Compound; Space group; System; Method; Distance from As to its farthest first-shell neighbor [Å]; Relative volume change [%]
InAl3PAs3; Pmm2; at 2 GPa; r²SCAN; 2.583; -2.512